Within r²SCAN+rVV10, C$_{15}$H$_{13}$N$_{3}$O$_{2}$S (P-1) is found to have a hole mass along the a-axis of 5.1 m0.
MnAl2I6Br2 (C2/m) was studied in r²SCAN+U+rVV10, where its hole mass along an axis tilted 9° from [10−1] equals 1.1 m0, its hole effective mass along [010] equals 2.0 m0 and its hole mass along an axis tilted 28° from [101] equals 4.0 m0.
SrCo(PO$_{4}$)$_{2}$ (C2/m) was studied in r²SCAN+U, where its hole effective mass along [010] equals 1.2 m0, its hole mass along an axis tilted 6° from [10−1] equals 1.9 m0 and its hole mass along an axis tilted 3° from [101] equals 12 m0.
Within r²SCAN+rVV10, potassium beryllium indium fluoride (KBeInF$_{4}$) (P2$_{1}$/m) is found to have a hole effective mass along [010] of 0.13 m0 and a hole mass along the a-axis of 2.0 m0.
thallium promethium bismuth sulfide (Tl$_{4}$Pm$_{3}$BiS$_{8}$) (R-3m) was studied in r²SCAN+rVV10, where its hole effective mass m$_{h}$* in the (001) plane equals 0.52 m0 and its effective hole mass along the crystallographic c axis equals 0.25 m0.
Within r2SCAN meta-GGA, radium bismuth oxide (Ra$_{3}$Bi$_{2}$O$_{6}$) (I4/mmm) is found to have a hole effective mass m$_{h}$* in the (001) plane of 0.17 m0.
C13H16ClCuN3O3 (P-1) was studied in r²SCAN+rVV10, where its effective mass of holes at 10° to the b-axis equals 9.2 m0 and its m$_{h}$ at 8° to [100] equals 24 m0.
Within r2SCAN meta-GGA, RbGdTe2O8 (C2/c) is found to have a hole eff. mass (19° from c) of 3.7 m0, an effective hole mass along a direction tilted 19° from the normal to the b–c plane of 7.8 m0 and a hole effective mass along [010] of 23 m0.